Er2Ni2In (Cmmm) by r²SCAN → real relative permittivity (n² − k²) at 633 nm -6.2, dielectric loss factor ε″ at 633 nm wavelength 16
NiAs-type IrSn (P63/mmc) by r²SCAN → real relative permittivity (n² − k²) at 633 nm -8.6, dielectric loss factor ε″ at 633 nm wavelength 17